Simulation summary

* InNbSb (Fddd, no. 70): r2SCAN Nb 4d PDOS at E_F (states/eV/Nb atom) 0.86, In 5s PDOS at E_F (states/eV/In atom) 0.014, In 5p PDOS at E_F (states/eV/In atom) 0.30, Sb 5s PDOS at E_F (states/eV/Sb atom) 0.021, Sb 5p PDOS at E_F (states/eV/Sb atom) 0.20
* PdY6Te5 (C2/m, no. 12): r2SCAN+rVV10 Pd 4d PDOS at E_F (states/eV/Pd atom) 0.077, Y 4d PDOS at E_F (states/eV/Y atom) 0.49, Te 5s PDOS at E_F (states/eV/Te atom) 0.003, Te 5p PDOS at E_F (states/eV/Te atom) 0.058
* RuNb3 (Cmcm, no. 63): r2SCAN Nb 4d PDOS at E_F (states/eV/Nb atom) 0.53, Ru 4d PDOS at E_F (states/eV/Ru atom) 0.44
* PtY2Ge (P2_1/m, no. 11): r2SCAN Y 4d PDOS at E_F (states/eV/Y atom) 0.17, Pt 5d PDOS at E_F (states/eV/Pt atom) 0.067, Ge 4s PDOS at E_F (states/eV/Ge atom) 0.006, Ge 4p PDOS at E_F (states/eV/Ge atom) 0.22
* NiV2P3 (C2/m, no. 12): r2SCAN V 3d PDOS at E_F (states/eV/V atom) 0.79, Ni 3d PDOS at E_F (states/eV/Ni atom) 0.42, P 3p PDOS at E_F (states/eV/P atom) 0.12
* LaNiGeSi (Cmcm): r2SCAN La 5d PDOS at E_F (states/eV/La atom) 0.49, La 4f PDOS at E_F (states/eV/La atom) 0.081, Ni 3d PDOS at E_F (states/eV/Ni atom) 0.40, Ge 4s PDOS at E_F (states/eV/Ge atom) 0.028, Ge 4p PDOS at E_F (states/eV/Ge atom) 0.24, Si 3p PDOS at E_F (states/eV/Si atom) 0.24
* Co4FeHf5 (P4/mmm, no. 123): r2SCAN Hf 5d PDOS at E_F (states/eV/Hf atom) 0.42, Fe 3d PDOS at E_F (states/eV/Fe atom) 0.43, Co 3d PDOS at E_F (states/eV/Co atom) 0.16
* Ca2Cu3Zn (Fmmm): r2SCAN Ca 3d PDOS at E_F (states/eV/Ca atom) 0.40, Cu 3d PDOS at E_F (states/eV/Cu atom) 0.065, Zn 3d PDOS at E_F (states/eV/Zn atom) 0.006
* Pd9MnLa2 (P4/mmm, no. 123): r2SCAN La 5d PDOS at E_F (states/eV/La atom) 0.42, La 4f PDOS at E_F (states/eV/La atom) 0.026, Mn 3d PDOS at E_F (states/eV/Mn atom) 0.20, Pd 4d PDOS at E_F (states/eV/Pd atom) 0.38
* Al3RhZr2 (R-3m, no. 166): r2SCAN Zr 4d PDOS at E_F (states/eV/Zr atom) 1.32, Rh 4d PDOS at E_F (states/eV/Rh atom) 0.53, Al 3p PDOS at E_F (states/eV/Al atom) 0.25
* Mg3AgIn4 (C2/m): r2SCAN Ag 4d PDOS at E_F (states/eV/Ag atom) 0.031, In 5s PDOS at E_F (states/eV/In atom) 0.12, In 5p PDOS at E_F (states/eV/In atom) 0.43
* CuPd6Ni5 (Immm, no. 71): r2SCAN Ni 3d PDOS at E_F (states/eV/Ni atom) 1.62, Pd 4d PDOS at E_F (states/eV/Pd atom) 0.63, Cu 3d PDOS at E_F (states/eV/Cu atom) 0.26